Computed values

| Crystal | Space group | System | Theory | Maximum atom-resolved spin moment [Bohr magnetons] |
|---|---|---|---|---|
| orthorhombic Mg3 Mn1 O4 | Cmmm, no. 65 | on the lattice of Mg3CuO4 | HISS | 4.348 |
| monoclinic Mg1 Mn1 O8 W2 | P2, no. 3 | spins parallel | B1WC | 4.451 |